r2SCAN with HSE06 band edges gives V on Sn's site in tetragonal SrSnO3 (I4/mcm) a unpaired electrons (charge +1) of 0.00, a unpaired electrons (charge 0) of 1 and a unpaired electrons (charge -1) of 2.
r2SCAN predicts that Na6Pb3P4S16 (R3m) has a field gradient Vzz (Na) of -0.73 ×10²¹ V/m², a field gradient's asymmetry (Na) of 0.49, a quadrupole coupling size (Na) of 1.83 MHz, a highest NQR line (Na) of 0.953 MHz, a field gradient Vzz (Pb) of -10.9 ×10²¹ V/m² and a field gradient's asymmetry (Pb) of 0.35.
PBEsol predicts that Ca substituting for Cu in SrCu2O3 (Cmmm) (1 in 12) has a density of states within about 0.4 eV of the Fermi level of 0.307 states/eV per atom.
r2SCAN0 predicts that otavite (cadmium(II) carbonate) (R-3c) has a calculated least direct gap of 6.86 eV.
r2SCAN+rVV10 predicts that CsLiPb2Cl6 (P1) has a calculated least direct gap with spin-orbit coupling of 2.41 eV.
r2SCAN+rVV10 shifted to the HSE06 gap predicts that C5H5CuN4 (Pca2_1) has a refractive index at 589 nm (along a) of 2.07, a refractive index at 589 nm (along b) of 2.14 and a refractive index at 589 nm (along c) of 1.82.
r2SCAN+rVV10 with HSE06 band edges gives Er on Ca's site in Ca6Sb2AsP (P21/c) (site 4e at 0.37 0.05 0.25) (remark: 4f levels left out) a transition level above valence band (+1/0) of 1.57 eV and a transition level below conduction band (+1/0) of 0.12 eV.
r2SCAN predicts that TmRhGe (Pnma) has an electrons per atom (filled shells, Tm 5d) of 2.1, a band centre from the Fermi level (filled shells, Tm 5d) of -2.72 eV, an electrons per atom (filled shells, Rh 4d) of 8.3, a band centre from the Fermi level (filled shells, Rh 4d) of -2.79 eV, an electrons per atom (filled shells, Ge 4s) of 1.3 and a band centre from the Fermi level (filled shells, Ge 4s) of -9.32 eV.